We ran r2SCAN meta-GGA on hexagonal Cu₂HfGa (P6₃/mmc) and found that its Fermi-level density of states is 0.37 per eV per atom. When Ni10Ga6B (P-31m) is calculated with r2SCAN meta-GGA, the bare Drude plasma energy is 3.95 eV, the smallest eigenvalue of the unscreened plasma frequency tensor is 3.75 eV, the lowest bulk plasmon energy is 17.08 eV, the LSPR quality factor −ε′/ε″ (λ = 633 nm) is 0.09, the total solar absorptance of an opaque surface is 45 % and the T_lum (film thickness 10 nm) is 32 %. We ran r2SCAN meta-GGA on the (001) surface of tetragonal LaAu₂Si₂ (I4/mmm) (outermost layer a half-occupied layer of Au, subsurface Si) and found that its surface energy per unit area is 1.16 J/m². We ran r2SCAN meta-GGA on orthorhombic LaY₂Mg₂ (Cmcm) and found that its E_coh per atom is 3.19 eV per atom and its crystallographic density D_x is 4.00 g/cm^3. We ran r2SCAN+rVV10 on La6CBi3 (P21/c) and found that its shortest La–C bond length is 2.62 Å and its shortest La–Bi bond length is 3.20 Å. We ran r2SCAN+rVV10 on rhombohedral K₃Ce₃MgS₈ (R3̄m) and found that its barycentre of the filled part of the S 3p band referenced to the Fermi energy is -2.34 eV. We ran r2SCAN meta-GGA on trigonal CaBe₂P₂ (P3̄m1) (T = 300 K) and found that its percentage ratio of third-order to harmonic forces under classical thermal sampling is 19, its Γ_4ph as a percentage of Γ_total for heat-carrying phonons is 6 and its wave-like tunneling share of κ_L in percent is 1. When InAl3P3As (P3m1) (on the lattice of GaAl3P3As) is calculated with r2SCAN+D3(BJ) (remark: without LO-TO splitting), the ω_max(Γ) is 496 cm^-1. When Hf_Al in AlN is calculated with HSE06 hybrid DFT (remark: further charges may be stable), the spectral width of the emission at T = 300 K (h⁺ capture, initial q = 0) is 0.67 eV. We ran r2SCAN meta-GGA on monoclinic Ti₂TaVC₄ (P2/m) (remark: metallic, and in good metals electrons carry most of the heat) and found that its electronic thermal conductivity from the Wiedemann–Franz law at 300 K is 23 W/mK, its Pugh's ductility index (B/G) is 1.32, its longitudinal wave speed c_L is 8.62 km/s, its shear wave velocity is 5.30 km/s, its Debye velocity is 5.85 km/s, its Debye temperature is 805 K and its minimum lattice thermal conductivity κ_min is 2.3 W/mK. When monoclinic AlAsSe₃ (C2/m) is calculated with r2SCAN+rVV10, the electron band mass is 0.29 m₀. We ran r2SCAN meta-GGA on monoclinic SnBF₄ (P2₁/c) (remark: elastically unstable) and found that its elastic stiffness constant C44 is -4.1 GPa, its elastic stiffness constant C55 is 11.0 GPa, its elastic stiffness constant C66 is 14.9 GPa, its elastic stiffness constant C15 is -3.7 GPa, its elastic stiffness constant C25 is 6.7 GPa and its elastic stiffness constant C35 is -3.8 GPa. We ran r2SCAN+rVV10 on a-SbSe (atomic ratio Sb:Se = 40:60) (remark: a learned potential made the glass) and found that its mass density ρ_m is 5.20 g/cm^3. When tetragonal HfTi₂Pt₄Sb₄ (I4̄2m) is calculated with r2SCAN meta-GGA, the shortest Pt–Sb bond length is 2.64 Å, the shortest Ti–Pt bond length is 2.64 Å and the shortest Hf–Pt bond length is 2.66 Å. When monoclinic C₁₀F₈N₂ (P2₁/c) is calculated with evGW0@r2SCAN, the calculated minimum direct energy gap is 6.028 eV. We ran r2SCAN meta-GGA on orthorhombic Hf₂AuB₂ (Cmmm) and found that its ε_2 at 3 eV excluding the intraband (Drude) term is 9.7 and its ε_2 at 5 eV excluding the intraband (Drude) term is 7.5. We ran r2SCAN meta-GGA on monoclinic In₈SnPb (C2/m) ((010)-plane biaxial strain: -2.4%, cell clamped out of plane) and found that its calculated electronic band gap is 0.00 eV. When cubic MnIn₄ (Im3̄m) is calculated with r2SCAN meta-GGA, the crystallographic density D_x is 7.05 g/cm^3, the E_coh per atom is 2.61 eV per atom and the D(E_F) is 0.38 per eV per atom. When holes in CaGa2P2 (P63/mmc) is calculated with r2SCAN + SOC (remark: The undoped crystal's own electrons and holes change the coefficient by 10 μV/K or more up to 10¹⁸ per cm³ at 600 K and up to 10¹⁹ at 900 K, and the second set's often at heavier doping and lower temperature too. Those values hang on the gap, and on giving electrons and holes the same relaxation time. r2SCAN usually makes a gap too narrow. HSE06 gives these bands a gap of 0.76 eV), the 300 K Seebeck coefficient when doped to 1e+18 carriers per cubic centimeter is 306 μV K⁻¹, the 300 K Seebeck coefficient when doped to 1e+19 carriers per cubic centimeter is 131 μV K⁻¹ and the 300 K Seebeck coefficient when doped to 1e+20 carriers per cubic centimeter is 38 μV K⁻¹. We ran r2SCAN+rVV10 on orthorhombic Fr₂NaMnAs₂ (Ibam) and found that its density of states at the Fermi level with spin-orbit coupling is 0.21 per eV per atom. When triclinic V₉O₂₂ (P1) is calculated with r2SCAN+U, the average atomic basin volume of vanadium from Bader analysis is 6.9 Å^3 and the average atomic basin volume of oxygen from Bader analysis is 13.4 Å^3. We ran r2SCAN meta-GGA on huntite-type ErAl₃(BO₃)₄ (T = 600 K) and found that its phonon frequency at which cumulative κ_lat reaches 50% of the total is 125 cm^-1 and its phonon frequency at which cumulative κ_lat reaches 90% of the total is 361 cm^-1. When rhombohedral MgRuIr₂Ga₄ (R3̄m) is calculated with r2SCAN meta-GGA, the principal component of the electric field gradient at the magnesium site is 0.25 ×10²¹ V/m², the asymmetry parameter of the electric field gradient at Mg is 0.00, the absolute value of the nuclear quadrupole coupling constant of magnesium is 1.19 MHz, the frequency of the uppermost Mg NQR line is 0.357 MHz, the principal component of the electric field gradient at the ruthenium site is -1.17 ×10²¹ V/m² and the asymmetry parameter of the electric field gradient at Ru is 0.00. When monoclinic Ba₃Sr₂Ca₈ (C2/m) is calculated with r2SCAN meta-GGA, the energy above the hull (EAH) is 92 meV atom⁻¹, the E_coh per atom is 1.94 eV per atom and the crystallographic density D_x is 2.26 g/cm^3. When monoclinic Na₂NdDyS₄ (P2/m) is calculated with r2SCAN meta-GGA, the m_e*[010] is 0.51 m₀, the electron m* (∥ a) is 0.52 m₀ and the electron effective mass perpendicular to the ab plane is 0.78 m₀. When monoclinic Ca₆O₅F (C2/m) is calculated with r2SCAN meta-GGA (remark: metallic, and in good metals electrons carry most of the heat), the Pugh's ductility index (B/G) is 1.43, the longitudinal wave speed c_L is 7.69 km/s, the shear wave velocity is 4.62 km/s, the Debye velocity is 5.11 km/s, the Debye temperature is 634 K and the minimum lattice thermal conductivity κ_min is 1.6 W/mK. When hole carriers in monoclinic Na₂Cu₄S₃ (C2/m) is calculated with HSE06 + SOC, the 300 K Seebeck coefficient when doped to 1e+18 carriers per cubic centimeter is 487 μV K⁻¹, the 300 K Seebeck coefficient when doped to 1e+19 carriers per cubic centimeter is 293 μV K⁻¹, the 300 K Seebeck coefficient when doped to 1e+20 carriers per cubic centimeter is 126 μV K⁻¹ and the 300 K Seebeck coefficient when doped to 1e+21 carriers per cubic centimeter is 23 μV K⁻¹. We ran r2SCAN meta-GGA on orthorhombic LaYRhPt (Amm2) and found that its absorption cross section per unit volume of a small sphere in water from 400 to 700 nm is 15 μm²/μm³ and its absorption cross section per unit volume of a small sphere in water from 700 to 1350 nm is 5.1 μm²/μm³. We ran HSE06 hybrid DFT on cubic InNiSb (F4̄3m) and found that its N(E) within ~0.2 eV of E_F is 0.264 states/eV per atom and its mean carrier speed at the Fermi energy is 9.291 10⁵ m/s. We ran r2SCAN meta-GGA on AgAuZn6 (R-3) and found that its reflectance at 450 nm is 71 %, its reflectance at 550 nm is 69 %, its reflectance at 633 nm is 65 % and its reflectance at 650 nm is 65 %. We ran the study of doping limits (r2SCAN, against HSE06's band edges) on β-GaO(OH) (Pmn21) and found that its n-type Fermi-level pinning position below the conduction band edge is 1.32 eV. When In (Fmmm) is calculated with r2SCAN meta-GGA, the reflectance at 450 nm is 87 %, the reflectance at 550 nm is 84 %, the reflectance at 633 nm is 85 % and the reflectance at 650 nm is 86 %.